DFT results

With DFT-r2SCAN, we obtain for ruthenium incorporated on the cobalt sublattice in Mn$_2$Fe$_3$Co in P3m1 (1 out of 6) a DOS within ~0.4 eV of E$_F$ of 0.925 states/eV per atom, a spin polarization near the Fermi level of 32.92 %, a total magnetization of the cell of 71.65 μ_B and a maximum atom-resolved spin moment of 2.636 μ_B.

Calculations on Cs$_3$SnBr$_7$ in P4/mbm with r²SCAN+rVV10 yield an E_above_hull of 54 meV per atom, a cohesive energy of 2.98 eV/atom, a ρ of 4.24 g/cm^3 and a ΔE$_f$ with SOC of -1.511 eV/atom.

With CAM-B3LYP, we obtain for ordered MgS$_{0.5}$Te$_{0.5}$ in P3m1 (+2.25% (0001) biaxial strain, out-of-plane dimension fixed) a calculated smallest direct gap of 5.032 eV, a ΔE vs. the undeformed cell of 9.049 meV per atom and an avg. in-plane stress (+ = tension) of 2.229 GPa.

With anisotropic Eliashberg theory in r²SCAN, we obtain for ScZrNb$_3$C$_3$N$_2$ in R3m (spin-orbit: if heavy) a superconducting transition temperature from anisotropic Eliashberg theory in r2SCAN, including any correction for spin-orbit coupling of 15.7 K.

With DFT-PBEsol, we obtain for neutral phosphorus on the aluminum site in Ba$_2$AlSiP in P$\bar{1}$ (30 atoms per supercell) a calculated energy of the lowest unoccupied state relative to the highest occupied state of 0.000 eV.

Calculations on Sc (0001)/CaF$_2$ (111) with r²SCAN+rVV10 (remark: this method failed a lab check: a work of adhesion's change between two substrates) yield a work of separation (WoS) of 0.77 J/m2, a work of adhesion W$_{ad}$ (at most 2γ_metal) of 0.77 J/m2 and a θ$_c$ of 119 deg.

Calculations on Pr$_3$Os in Pnma with DFT-r2SCAN yield a number of electrons in occupied 5d states per Pr atom of 2.2, an occupied Pr 5d band center relative to the Fermi level of -1.60 eV, a number of electrons in occupied 5d states per Os atom of 7.1 and an occupied Os 5d band center relative to the Fermi level of -1.96 eV.

Calculations on ordered Mg$_{0.5}$Zn$_{0.5}$Se in P3m1 (uniaxial [0001] strain of -2%) with DFT-PBEsol yield a ΔE vs. the undeformed cell of 2.400 meV per atom and a tension-positive uniaxial stress of -1.438 GPa.

With DFT-r2SCAN, we obtain for LaAu$_4$As in F$\bar{4}$3m an interband contribution to ε$_2$ at 0.5 eV of 25, an interband contribution to ε$_2$ at 0.75 eV of 30, an interband contribution to ε$_2$ at 1 eV of 28, an interband contribution to ε$_2$ at 1.25 eV of 26, an interband contribution to ε$_2$ at 1.5 eV of 46 and an interband contribution to ε$_2$ at 2 eV of 24.

With r²SCAN+rVV10, we obtain for Rb$_3$Nd$_2$AcSe$_6$ in C2/m (remark: 4f levels left out) an E_above_hull of 5 meV per atom, a ρ of 5.16 g/cm^3 and a ΔE$_f$ with SOC of -2.033 eV/atom.

With DFT-r2SCAN, we obtain for MgPd$_5$S in P4/mmm a magnesium electric field gradient (V$_{zz}$) of -0.04 ×10²¹ V/m², an EFG asymmetry parameter η at the Mg site of 0.00, a Mg quadrupolar coupling constant C$_Q$ (absolute value) of 0.214 MHz, a Mg NQR frequency ν$_{NQR}$ (highest line) of 0.064 MHz, a sulfur electric field gradient (V$_{zz}$) of 0.64 ×10²¹ V/m² and an EFG asymmetry parameter η at the S site of 0.00.

Calculations on LaMg$_5$Zn$_2$ in Immm with DFT-r2SCAN yield an unscreened free-carrier plasma energy ħω_p of 5.04 eV, an unscreened plasma energy (minimum over polarisation directions) of 4.55 eV, a first (lowest) plasmon energy of 11.28 eV, a negative of the ratio of the real to the imaginary part of the permittivity at 633 nm of 0.69, a fraction of incident sunlight absorbed by an opaque specimen of 30 % and a light transmittance τ$_v$ of a 10 nm layer of 24 %.

With r²SCAN+rVV10 with HSE06 band edges, we obtain for P4/mmm CoPt(001) on I41/a CaWO4(001) (remark: this method failed a lab check: a barrier's change between two metals on one substrate) a Schottky barrier to the conduction band of 1.19 eV and a Schottky barrier to the valence band of 4.39 eV.

Calculations on CoIrPt$_{14}$ in Amm2 with DFT-r2SCAN yield a number of electrons in occupied 3d states per Co atom of 7.5, an occupied Co 3d band center relative to the Fermi level of -3.03 eV, a number of electrons in occupied 5d states per Ir atom of 7.9, an occupied Ir 5d band center relative to the Fermi level of -3.30 eV, a number of electrons in occupied 5d states per Pt atom of 8.9 and an occupied Pt 5d band center relative to the Fermi level of -3.50 eV.

Calculations on KLi$_2$SrH$_5$ in P4/mmm with DFT-r2SCAN yield an average volume per atom of 13.8 Å³/atom.

Calculations on hexagonal La (0001) on AgAlO$_2$ (11$\bar{2}$0) with r²SCAN+rVV10 yield a shortest distance across the interface of 2.23 Å and an interfacial dipole energy of -0.513 eV.

With r²SCAN+rVV10, we obtain for Co$_2$Si (100) on Sb$_2$S$_3$ (101) (remark: this method failed a lab check: work of separation) a work of interfacial separation of 2.57 J/m2.

Calculations on TiCoNiPt in Pmmm with DFT-r2SCAN yield a number of electrons in occupied 3d states per Ti atom of 2.9, an occupied Ti 3d band center relative to the Fermi level of -2.99 eV, a number of electrons in occupied 3d states per Co atom of 7.9, an occupied Co 3d band center relative to the Fermi level of -2.19 eV, a number of electrons in occupied 3d states per Ni atom of 8.8 and an occupied Ni 3d band center relative to the Fermi level of -2.31 eV.

With HSE06 + SOC, we obtain for electron transport in Sn$_3$As$_2$S$_6$ in P$\bar{3}$ a Seebeck coefficient at 900 K and a carrier concentration of 1e+18 cm⁻³ of -134 μV/K, a Seebeck coefficient at 900 K and a carrier concentration of 1e+19 cm⁻³ of -541 μV/K, a Seebeck coefficient at 900 K and a carrier concentration of 1e+20 cm⁻³ of -368 μV/K and a Seebeck coefficient at 900 K and a carrier concentration of 1e+21 cm⁻³ of -176 μV/K.

Calculations on nitrogen incorporated on the oxygen sublattice in rock-salt SrO with r²SCAN with HSE06 band edges yield a number of unpaired electrons per defect of charge +1 of 2, a number of unpaired electrons per defect of charge 0 of 1 and a number of unpaired electrons per defect of charge -1 of 0.00.

Calculations on the 121Sb Mössbauer effect in Sc$_4$RuSb in P2$_1$/m with DFT-r2SCAN yield a Sb isomer shift δ (vs. InSb) of 1.75 mm/s, a signed quadrupole coupling constant (QCC) of Sb of -5.61 mm/s, an antimony electric field gradient (V$_{zz}$) of 12.8 ×10²¹ V/m² and an EFG asymmetry parameter η at the Sb site of 0.42.

With r²SCAN+rVV10, we obtain for C$_{22}$H$_{10}$O$_4$ in P$\bar{1}$ a formation enthalpy of -0.13 eV/atom.

Calculations on BaNb$_4$O$_6$ in P4/mmm (double counting: fixed, bands: pbesol, kelvin: 600) with PBEsol+DMFT at 600 K with no U on the anions and a fixed double counting yield a DMFT magnetic-ion character of the band-edge states (lesser of the two edge values, 0 if there is no gap or a broad band defines it) of 0.00 %.

Calculations on HoNiSb (100) on Rb$_2$HgO$_2$ (001) with r²SCAN+rVV10 yield a work of interfacial separation of 0.464 J/m2, a shortest distance across the interface of 1.85 Å and an interfacial dipole energy of 2.09 eV.